{"compound": "Bi2Fe2O5", "space_group": "Ima2", "method": "r²SCAN+U+rVV10", "unit cell volume (Z = 4) [Å³]": 522.7, "volume per atom [Å³]": 14.52}
{"compound": "Mg₂AgGa", "space_group": "No. 123", "method": "DFT-r2SCAN", "unit cell volume [Å³]": 73.12, "number of atoms in the cell": 4, "volume per atom [Å³]": 18.28}
{"compound": "RbBaSb", "space_group": "No. 194", "method": "r²SCAN+rVV10", "volume of the unit cell [Å³]": 237.5, "number of formula units Z": 2, "volume per atom [Å³]": 39.59}
{"compound": "MoGe", "space_group": "No. 221", "method": "DFT-r2SCAN", "unit-cell volume (2 atoms) [Å³]": 29.98}
{"compound": "Pd₂In₃", "space_group": "No. 164", "method": "r²SCAN+D3(BJ)", "unit cell volume [Å³]": 98.24, "number of atoms in the cell": 5}
{"compound": "HfAuAg", "space_group": "No. 107", "method": "MACE-MPA-0 (machine-learned potential)", "unit cell volume (6 atoms) [Å³]": 111.5, "volume per atom [Å³]": 18.59}
{"compound": "NaBeP", "space_group": "No. 187", "method": "r²SCAN+rVV10", "unit cell volume [Å³]": 51.54, "number of formula units Z": 1, "volume per atom [Å³]": 17.18}
{"compound": "La3CuTiS7", "space_group": "P63", "method": "DFT-HSE06", "unit cell volume (24 atoms) [Å³]": 550.2}
{"compound": "YCuSn3", "space_group": "Pbcm", "method": "DFT-r2SCAN", "unit cell volume [Å³]": 464.2, "number of atoms in the cell": 20}
{"compound": "Li₄H₃Cl", "space_group": "No. 221", "method": "PET-OMAD-S (machine-learned potential)", "conventional cell volume (Z = 1) [Å³]": 90.54}
{"compound": "ordered Sn₀.₅Ge₀.₅O₂", "space_group": "No. 65", "method": "r²SCAN+rVV10", "unit cell volume (12 atoms) [Å³]": 127.2}
{"compound": "Zn3Cd3S2SeTe3", "space_group": "Cm", "method": "PET-OMat-S (machine-learned potential)", "unit cell volume (Z = 2) [Å³]": 679.4}
{"compound": "Sr2AuSb", "space_group": "Fm-3m", "method": "DFT-HSE06", "volume of the conventional unit cell (16 atoms) [Å³]": 494.4}
{"compound": "Fr₂NaGaCl₅F", "space_group": "No. 107", "method": "DFT-r2SCAN", "unit cell volume [Å³]": 538.1, "number of atoms in the cell": 20}
{"compound": "WGe₂SiO₈", "space_group": "No. 35", "method": "DFT-r2SCAN", "conventional cell volume (24 atoms) [Å³]": 227.9, "volume per atom [Å³]": 9.498}
{"compound": "LaYNb₄Ru₆", "space_group": "No. 139", "method": "DFT-PBEsol", "conventional cell volume [Å³]": 412.0, "number of formula units Z": 2, "volume per atom [Å³]": 17.17}
{"compound": "HfSi₃C₂Ge₂", "space_group": "No. 8", "method": "DFT-PBEsol", "unit cell volume (Z = 2) [Å³]": 232.1}
{"compound": "RhPdAg₄", "space_group": "No. 47", "method": "DFT-HSE06", "cell volume V [Å³]": 99.08, "number of atoms in the cell": 6, "volume per atom [Å³]": 16.51}
{"compound": "ZnNb₂Se₆", "space_group": "No. 12", "method": "rVV10", "unit cell volume (18 atoms) [Å³]": 424.1, "volume per atom [Å³]": 23.56}
{"compound": "K₃AgZn₂Se₄", "space_group": "No. 8", "method": "r²SCAN+rVV10+SOC", "cell volume [Å³]": 533.1, "number of atoms in the cell": 20, "volume per atom [Å³]": 26.65}
{"compound": "Li₅BiI₂", "space_group": "No. 194", "method": "r²SCAN+rVV10", "cell volume V (16 atoms) [Å³]": 428.6}
{"compound": "Ba2FeSnO6", "space_group": "P4mm", "method": "DFT-r2SCAN", "volume of the conventional unit cell (Z = 1) [Å³]": 133.1}
{"compound": "NbPt", "space_group": "No. 123", "method": "DFT (LDA)", "unit-cell volume (Z = 1) [Å³]": 31.06}
{"compound": "ScLiSSe", "space_group": "No. 160", "method": "DFT-r2SCAN", "volume of the conventional unit cell (hexagonal axes) [Å³]": 255.2, "number of formula units Z": 3}